Calculated properties

DFT (r2SCAN) gives the titanium niobium phosphide TiNbP in Pnma an electron-phonon interaction constant λel-ph of 0.24, a proportion of the total e-ph coupling strength λ carried by the three lowest-lying branches of 13 %, a critical temperature for superconductivity of 0.00 K, an anisotropic superconducting transition temperature of 0.00 K, a γ (with electron-phonon mass enhancement) of 2.7 mJ/(K² mol of formula units) and an electronic density of states N(EF) for both spin directions of 0.31 per eV per atom. DFT (PBEsol) predicts that GdGa in Cmcm has an electron-phonon coupling strength in the minority spin channel of 0.46 and an electron–phonon transport coupling constant λtr for minority-spin carriers of 0.48. DFT (r2SCAN) predicts that Pd7Ga3 in C2/m has an electron-phonon interaction constant λel-ph of 0.25, a proportion of the total e-ph coupling strength λ carried by the three lowest-lying branches of 32 %, a critical temperature for superconductivity of 0.00 K, an anisotropic superconducting transition temperature of 0.00 K, a γ (with electron-phonon mass enhancement) of 8.4 mJ/(K² mol of formula units) and an electronic density of states N(EF) for both spin directions of 0.29 per eV per atom. DFT (r2SCAN) predicts that GaZr3N2 in P63/mmc has an electron-phonon interaction constant λel-ph of 0.62, a proportion of the total e-ph coupling strength λ carried by the three lowest-lying branches of 12 %, a critical temperature for superconductivity of 4.4 K, an anisotropic superconducting transition temperature of 5.0 K, a McMillan Tc of 5.1 K and an Allen–Dynes Tc of 5.2 K.